First-principles data

[r²SCAN] hexagonal LiBrO₃ [P6₃, no. 173]: unit cell volume (Z = 2) = 128.5 Å³, volume per atom = 12.85 Å³
[PBE] tetragonal Li₄LaAl₈ [I4/mmm, no. 139]: unit cell volume = 478.9 Å³, number of formula units Z = 2, volume per atom = 18.42 Å³
[rev-vdW-DF2] monoclinic Bi₃GaS₃TeSe₂ [Pm, no. 6]: unit cell volume (Z = 1) = 280.5 Å³
[GFN1-xTB (tight binding)] monoclinic Al₂PAs [Cm, no. 8]: cell volume = 515.3 Å³, number of formula units Z = 6
[PBEsol] tetragonal W₈Zn [I4/mmm, no. 139]: volume of the unit cell = 279.5 Å³, number of formula units Z = 2
[rVV10] monoclinic CAsF₅N₂OS₂ [P2₁/c, no. 14]: volume of the unit cell (Z = 4) = 683.8 Å³, volume per atom = 14.25 Å³
[PBEsol] cubic Co₃BSn [Pm3̄m, no. 221]: volume of the conventional unit cell = 55.71 Å³, number of atoms in the cell = 5
[r²SCAN] rhombohedral Na₂SiB₃ [R3̄m, no. 166]: unit cell volume (hexagonal axes) = 530.3 Å³, number of formula units Z = 6
[BEEF-vdW] rhombohedral Mg₄SnSe₂Te₃ [R3m, no. 160]: cell volume V (hexagonal axes, Z = 3) = 781.7 Å³
[r²SCAN] orthorhombic GaAl₄ [Cmcm, no. 63]: conventional cell volume = 324.8 Å³, number of formula units Z = 4
[r²SCAN] orthorhombic Zr₄RuRh₃ [Amm2, no. 38]: unit cell volume (Z = 2) = 286.4 Å³
[r2SCAN+D3] LiMnPO4 [Pnma] (remark: D3 may have made this false): unit cell volume = 296.2 Å³, number of atoms in the cell = 28, volume per atom = 10.58 Å³
[r²SCAN] Sr3Ti14N21 [P3]: volume of the unit cell (38 atoms) = 470.8 Å³
[PBEsol] ruthenium: unit cell volume (2 atoms) = 26.60 Å³
[PET-MAD-S 1.6 (machine-learned potential)] monoclinic In₃GaTeS₃ [Pm, no. 6]: unit cell volume = 207.8 Å³, number of formula units Z = 1, volume per atom = 25.97 Å³
[r²SCAN] monoclinic Na₃U₂VSe₆ [C2/m, no. 12]: unit cell volume (Z = 2) = 602.4 Å³
[PBE] orthorhombic Nb₃TaSi₈ [C222, no. 21]: unit-cell volume = 354.4 Å³, number of atoms in the cell = 24, volume per atom = 14.77 Å³
[r²SCAN] orthorhombic CdMgSe₂ [Cmc2₁, no. 36]: cell volume = 411.2 Å³, number of formula units Z = 4, volume per atom = 25.70 Å³
[HSE06] cubic rubidium cadmium fluoride [Pm3̄m, no. 221]: cell volume = 87.85 Å³, number of formula units Z = 1
[PBEsol] monoclinic Sr₂ThAg₂S₅ [C2/m, no. 12]: unit-cell volume = 466.3 Å³, number of atoms in the cell = 20
[WC] tetragonal Ti₄RhAu [P4/mmm, no. 123]: volume of the conventional unit cell = 94.85 Å³, number of atoms in the cell = 6
[PET-OMAD-S (machine-learned potential)] cubic TaIrSn [F4̄3m, no. 216]: volume of the unit cell = 234.6 Å³, number of atoms in the cell = 12
[PET-OMAD-S (machine-learned potential)] hexagonal tungsten triselenide [P6/mmm, no. 191]: cell volume = 377.4 Å³, number of atoms in the cell = 12
[rVV10] orthorhombic SnGeS₂ [Pmn2₁, no. 31]: unit cell volume = 192.4 Å³, number of formula units Z = 2